Task: estimate the r2SCAN+rVV10 with HSE06 band edges result for the Li_Cd defect in CdHgTe2 [P3m1].
Answer: (0/−) thermodynamic transition level above the valence band edge 0.04 eV and (0/−) thermodynamic transition level below the conduction band edge 0.57 eV